DFT results

## La2Sc4P2S (Cm)
r2SCAN+D3(BJ) results
unit-cell volume (18 atoms): 407.6 Å³

## Li₅Ag₂CuMg₄Ge₄Te₁₆ (P1)
DFT (r2SCAN) results
unit-cell volume: 1003 Å³
number of atoms in the cell: 32

## InSc₅N₆ (Cm)
PET-OMAD-S (machine-learned potential) results
unit-cell volume (Z = 2): 320.9 Å³

## WCl3 (R-3c)
MACE-MPA-0 (machine-learned potential) results
unit-cell volume (hexagonal axes): 542.6 Å³
number of atoms in the cell: 24

## Mn8C (Fm-3m)
DFT (PBEsol) results
remark: doubtful
unit-cell volume (Z = 4): 365.9 Å³

## TaWV4 (Cmmm)
DFT (r2SCAN) results
unit-cell volume (12 atoms): 173.4 Å³
volume per atom: 14.45 Å³

## TaNi₅ (F4̄3m)
DFT (r2SCAN) results
unit-cell volume: 276.8 Å³
number of formula units Z: 4
volume per atom: 11.53 Å³

## CaZnGa (P6₃/mmc)
DFT (PBEsol) results
unit-cell volume: 123.0 Å³
number of atoms in the cell: 6

## tetragonal Sr₂CaWO₆
DFT (r2SCAN) results
unit-cell volume (20 atoms): 276.6 Å³

## LaHg₁₁ (I4₁/amd)
DFT (r2SCAN) results
unit-cell volume: 1285 Å³
number of formula units Z: 4

## SrSn₃Se₄ (Pm)
HSEsol results
unit-cell volume: 216.2 Å³
number of atoms in the cell: 8
volume per atom: 27.03 Å³

## BaSrTiGeO₆ (R3m)
DFT (r2SCAN) results
unit-cell volume (hexagonal axes): 714.0 Å³
number of atoms in the cell: 60
volume per atom: 11.90 Å³